Computed values

r2SCAN+rVV10 gives amorphous Al₀.₄₉P₀.₃B₀.₂₁O₁.₈ (remark: a learned potential made the glass) a S_vib(300 K) of 1.67 k_B per atom and a ZPVE of 105 meV per atom.

r2SCAN+rVV10 predicts that amorphous In₀.₀₉As₀.₄Se₀.₅₁ (remark: a learned potential made the glass) has a S_vib(300 K) of 4.98 k_B per atom and a ZPVE of 25.8 meV per atom.

r2SCAN gives amorphous Fe74B16Zr10 (remark: a learned potential made the glass) a S_vib(300 K) of 3.22 k_B per atom and a ZPVE of 44.8 meV per atom.

r2SCAN+rVV10 predicts that amorphous hafnium silicon aluminum oxynitride (Si/(Hf+Si+Al) = 0.17, Al/(Hf+Si+Al) = 0.07, N/(N+O) = 0.5) (remark: a learned potential made the glass) has a S_vib(300 K) of 2.27 k_B per atom and a ZPVE of 75.9 meV per atom.